Simulation summary

compound; symmetry; case; method; remark; result
Ag4Mg2La3As6; P31m; neutral lanthanum vacancy, in the lanthanum-rich limit; DFT-r2SCAN; -; formation energy 6.50 eV
CaSc0.75V1.25O4; P2_1/c; random mixed crystal; r²SCAN+U; -; formation energy per atom -3.16 eV per atom
UIn2PbBr8; P-1; -; r²SCAN+U; -; net magnetic moment μ 0.17 Bohr magnetons per atom
B2 NiMn; -; -; DFT-r2SCAN; -; "Drude plasma frequency 6.34 eV; RMS Fermi velocity 6.19 ×10⁵ m/s; product of resistivity and mean free path 9.98 ×10⁻¹⁶ Ω m²; spin polarization of the current 80 %"
Be2MgTe3; Cc; tellurium interstitial, under the most favorable growth conditions for the defect; r²SCAN+rVV10 with HSE06 band edges; -; "energy of formation for net charge +3 with the electron chemical potential at the VBM 2.45 eV; energy of formation for net charge +2 with the electron chemical potential at the VBM 1.99 eV; energy of formation for net charge +1 with the electron chemical potential at the VBM 2.38 eV; energy of formation for net charge 0 with the electron chemical potential at the VBM 2.90 eV; energy of formation for net charge -1 with the electron chemical potential at the VBM 4.90 eV; energy of formation for net charge -2 with the electron chemical potential at the VBM 7.19 eV"
WNiPd; Cmcm; -; DFT-r2SCAN; -; theoretical electronic band gap 0.00 eV
PdTeSe3; P-1; -; r²SCAN+rVV10; -; "stiffness coefficient c11 45.4 GPa; stiffness coefficient c12 5.7 GPa; stiffness coefficient c13 0.6 GPa; stiffness coefficient c22 96.1 GPa; stiffness coefficient c23 23.3 GPa; stiffness coefficient c33 51.0 GPa"
Si; -; phosphorus–gold defect pair (P_Si–Au_Si); DFT-HSE06; -; "(+/0) level relative to the valence band maximum 0.28 eV; (+/0) level's depth below the conduction band minimum 0.86 eV; (0/-) level relative to the valence band maximum 0.82 eV; (0/-) level's depth below the conduction band minimum 0.33 eV"
NbLi3O4; I-43m; lithium interstitial; DD-RSH-CAM; further charges may be stable; luminescence band width at 300 K for capture of a hole by the defect with charge 0 0.78 eV
Bi2Pt2Pd; R-3m; -; DFT-r2SCAN; -; "magnitude of the Bi quadrupole coupling constant 150 MHz; highest nuclear quadrupole resonance frequency of bismuth 25.0 MHz"
ZnRu2Y3; P4/mmm; -; SCAN; -; theoretical electronic band gap 0.00 eV
NaRb7Si8; Pa-3; temp. 300 K; DFT-r2SCAN; -; "50% quantile of the κL-weighted phonon frequency distribution 18 1/cm; 90% quantile of the κL-weighted phonon frequency distribution 67 1/cm"
PtPd2Ge; Fmmm; -; DFT-r2SCAN; -; "spectral reflectance R(λ) at 450 nm 56 %; spectral reflectance R(λ) at 550 nm 61 %; spectral reflectance R(λ) at 633 nm 61 %; spectral reflectance R(λ) at 650 nm 61 %"
NiPd2Pt; P4/mmm; -; r²SCAN+SOC; -; "μ_orb of Ni (spins ∥ c) 0.079 μ_B; orbital moment of Ni for a-axis magnetisation 0.077 μ_B"
Hf4IrAs; P4/mcc; -; DFT-r2SCAN; -; "dNN(Hf–Ir) 2.76 angstrom; As–As nearest-neighbor distance 2.78 angstrom"
zinc-blende CoSe; -; -; r²SCAN, quasi-harmonic to first order; -; "αV/3 at 300 K (r2SCAN) 6.4 ×10⁻⁶ K⁻¹; linear thermal expansivity α averaged from 300 K to 1000 K using the r2SCAN meta-GGA 7.1 ×10⁻⁶ K⁻¹; r2SCAN-calculated mean Grüneisen constant at 300 K 0.64; (∂P/∂T)_V at 300 K (r2SCAN) 1.17 MPa/K"